Computed values

According to r2SCAN, BaMg₃ (110) [Fm-3m] (d_slab = 5.5 Å) (remark: doubtful) has an electronic density of states near the Fermi level (within about 0.2 eV) of 0.887 states/eV per atom.
At the rVV10 level, NiPSe3 [C2/m] (+3.6% biaxial strain in the (001) plane) (remark: not the ground state) shows an electronic density of states near the Fermi level (within about 0.2 eV) of 0.499 states/eV per atom, a spin polarisation near the Fermi level of 18.96 %, a maximum site-projected spin moment of 1.049 Bohr magnetons, a strain energy of 22.12 meV atom⁻¹ and a mean in-plane normal stress in the tension-positive convention of 4.237 GPa.
According to PBEsol, Co3Rh5 [P4/mmm] (on the lattice of Co3Pd5) has an electronic density of states near the Fermi level (within about 0.2 eV) of 1.645 states/eV per atom, a spin polarisation near the Fermi level of -1.14 % and a maximum site-projected spin moment of 1.678 Bohr magnetons.
According to HSE06, Ta3Pd2 [I4/mmm] (+2% biaxial strain in the (001) plane) has an electronic density of states near the Fermi level (within about 0.2 eV) of 0.574 states/eV per atom and a mean in-plane normal stress in the tension-positive convention of 5.548 GPa.